DFT results

Within r2SCAN+rVV10, rhombohedral Al2HfSe5 (R3m) is found to have a cell volume (hexagonal axes, 72 atoms) of 1716 Å³.
orthorhombic Cs2CdGe3S8 (P212121) was studied in RPBE (remark: it relaxed far from the starting structure), where its volume of the conventional unit cell (Z = 4) equals 2009 Å³ and its volume per atom equals 35.88 Å³.